Calculated properties

r²SCANh run on BiInTe [Pnma] finished: cell volume V = 433.1 Å³, number of formula units Z = 4